crystal & space group & theory & result \\
\hline
Er2CoGa8 & P4/mmm & r2SCAN & distance between the nearest cobalt and gallium atoms 2.45 Å; dNN(Ga–Ga) 2.55 Å; distance between the nearest erbium and gallium atoms 2.94 Å \\
Ba8In8O19 & Cm & r2SCAN & frequency of the strongest IR mode 254 1/cm; intensity of the strongest IR band 2947 km/mol; IR intensity summed over all modes 24353 km/mol; maximum polar-mode LO frequency ωLO 647 1/cm \\